First-principles data

| Crystal | System | Functional | Remark | Result |
|---|---|---|---|---|
| amorphous Hf0.9Al0.1O1.19N0.51 on 4H-SiC | - | r2SCAN with hybrid band edges | a learned potential made the glass; this method failed a lab check: barrier for electrons | electron tunneling barrier 0.251 eV |
| Tl(0001) contact to arsenene monolayer | - | r2SCAN+rVV10 with HSE06 band edges | this method failed a lab check: a barrier's change between two contacts, against spectra | Schottky barrier height for electrons 0.557 eV; Schottky barrier height for holes 1.55 eV |
| La2Zr2O7(110) (Fd-3m) covered by Ir(110) (Fm-3m) | - | r2SCAN+rVV10 with HSE06 band edges | this method failed a lab check: a barrier's change between two metals on one substrate | Schottky barrier height for electrons 2.40 eV; Schottky barrier height for holes 3.15 eV |
| GaN(000-1)–VSb2 interface | - | r2SCAN with HSE06 band edges | this method failed its lab check | Schottky barrier height for electrons 0.50 eV; Schottky barrier height for holes 2.65 eV |
| Sn in place of Si at the interface of Sc3Si5(11-20) on Si(001) | 1.12×10¹⁴ per cm² | HSE06 | an idealized interface; the same calculation in r2SCAN failed its lab check | n-type Schottky barrier height 0.22 eV; hole barrier height 0.93 eV |
| C49-TiSi2 on ZnSe(001) | - | r2SCAN with HSE06 band edges | this method failed a lab check: a barrier's change between two contacts on one III–V crystal; this method failed a lab check: a barrier's change between two nitrides or other such compounds on Si or Ge | Schottky barrier height for electrons 0.87 eV; Schottky barrier height for holes 1.42 eV |
| BaSO4(001) with a Cu(111) overlayer | - | r2SCAN+rVV10 with HSE06 band edges | - | Schottky barrier height for electrons 4.34 eV |
| CaGa4O7(100) (C2/c) covered by Gd2BiO2(103) (I4/mmm) | - | r2SCAN+rVV10 with HSE06 band edges | this method failed a lab check: a barrier's change between two metals on one substrate; 4f levels left out | Schottky barrier height for electrons 1.15 eV; Schottky barrier height for holes 3.34 eV |
| Te3SeO8(001) (P-1) covered by Ag2F(01-11) (P-3m1) | - | r2SCAN+rVV10 with HSE06 band edges | this method failed a lab check: a barrier's change between two metals on one substrate | Schottky barrier height for electrons 1.20 eV; Schottky barrier height for holes 2.72 eV |
| BaHfN2(001) (P4/nmm) covered by Rh(100) (Fm-3m) | - | r2SCAN+rVV10 with HSE06 band edges | this method failed a lab check: a barrier's change between two metals on one substrate | Schottky barrier height for electrons 1.21 eV; Schottky barrier height for holes 0.93 eV |
| Fd-3m MgCu2(100) on I4/mmm Ca4As2O(001) | - | r2SCAN+rVV10 with HSE06 band edges | this method failed a lab check: a barrier's change between two metals on one substrate | Schottky barrier height for electrons 0.60 eV; Schottky barrier height for holes 1.26 eV |
| ThCu2P2(0001) (P-3m1) covered by ScPt(111) (Pm-3m) | - | r2SCAN+rVV10 with HSE06 band edges | this method failed a lab check: a barrier's change between two metals on one substrate | Schottky barrier height for electrons -0.02 eV; Schottky barrier height for holes 0.37 eV |